With DFT (r2SCAN), we obtain for tetragonal GaPdIrSc (space group I-4m2) a plasma frequency of 5.15 eV, a square root of the mean-square Fermi velocity of 7.98 ×10⁵ m/s, a product of resistivity and mean free path of 14.9 ×10⁻¹⁶ Ω m², a plasma frequency along the direction where it is lowest of 2.60 eV, a largest principal value of ω_p of 8.13 eV and a product of bulk resistivity and mean free path (ρ_0λ) along the optimal axis of 6.13 ×10⁻¹⁶ Ω m².

Calculations on MgZrIrRh (space group F-43m) with DFT (r2SCAN) yield a DOS near E_F (about ±0.2 eV) of 0.210 states/eV per atom, an average band velocity magnitude at E_F of 4.567 10⁵ m/s, a ħω_p (directional average) of 2.595 eV and a directionally averaged resistivity–mean free path product of 40.55 10⁻¹⁶ Ω m².